DFT results

Q: What does r2SCAN give for PtRhSb2 (P-6m2, #187)?
A: The cell volume is 159.7 Å³ and the number of formula units Z is 2.

Task: estimate the PBEsol result for Cr4NiGaC2 (P-6m2).
Answer: cell volume (8 atoms) 83.05 Å³ and volume per atom 10.38 Å³

Task: estimate the r2SCAN result for TiMn3Te4 (P-43m, #215).
Answer: cell volume (Z = 1) 257.3 Å³ and volume per atom 32.16 Å³

Task: estimate the PET-OMat-S+D3(BJ) (machine-learned potential) result for SnSe2 (tin diselenide) (I-42d, #122) (remark: doubtful: it relaxed to a cell whose proportions differ from the given one's by over 8%).
Answer: cell volume (Z = 4) 354.7 Å³

Task: estimate the PBEsol result for Ir2CaSiP (I4mm, #107).
Answer: cell volume 159.3 Å³ and number of atoms in the cell 10

Task: estimate the MACE-MPA-0 (machine-learned potential) result for CdGeAs2 (cadmium germanium arsenide) (Ama2, #40).
Answer: cell volume 864.3 Å³ and number of formula units Z 8

Q: What does PET-OMat-S (machine-learned potential) give for Al3Cu2NiY3 (P-62m, #189)?
A: The cell volume (Z = 1) is 170.1 Å³ and the volume per atom is 18.90 Å³.

Task: estimate the r2SCAN result for RuSi3P3 (Cm, #8).
Answer: cell volume (14 atoms) 231.7 Å³